Calculated properties

SiSe2 (P21/c), interstitial Se
functional: r2SCAN+rVV10 with HSE06 band edges
number of unpaired electrons per defect of charge +1: 1
number of unpaired electrons per defect of charge 0: 0.00
number of unpaired electrons per defect of charge -1: 1
number of unpaired electrons per defect of charge -2: 0.00

CrWF6 (R-3, rhombohedral)
functional: HSE
theoretical lowest direct bandgap: 3.31 eV

Sr2V(PO4)3 (C2/c, monoclinic)
functional: r2SCAN shifted to the HSE06 gap
refractive index n (λ → ∞): 2.04
high-frequency relative permittivity: 4.16
589 nm refractive index: 2.38
optical anisotropy Δn in the long-wavelength limit: 0.103
double refraction for 589 nm light: 0.212
direct absorption onset at α = 1 μm⁻¹: 2.28 eV

CuSc5Se8 (F-43m, cubic)
functional: r²SCAN
electron–LO-phonon coupling constant αe: 0.942
polaron binding energy E_pol (electron): 32 meV
electron effective mass including polaronic renormalisation: 0.77 mₑ
hole Fröhlich coupling constant: 1.46
stabilisation energy of the hole polaron: 50 meV
polaron mass for holes: 2.5 mₑ

VF3 (vanadium(III) fluoride) (C2/c, monoclinic)
functional: r2SCAN+U
electron eff. mass (6° off the (100) normal): 3.9 mₑ
me* along b: 22 mₑ
electron effective mass along a direction 6° from [001]: 25 mₑ

CsHoCdTe3 (Cmcm), Li on Cd's site
functional: r2SCAN+rVV10 with HSE06 band edges
remark: 4f levels left out
acceptor ionization energy (0/−): 0.05 eV
(0/−) defect level below the bottom of the conduction band: 2.15 eV

TlHClBr (Cm, monoclinic), (010) surface plane, 10.0 Å film
functional: r²SCAN
remark: doubtful: it includes the strain energy of another functional's geometry
surface energy γ: 0.07 J m-2

film of BaNb4O6(001) on MgO(100)
functional: r2SCAN+rVV10
shortest film–substrate distance: 2.17 Å
interface dipole barrier: 0.221 eV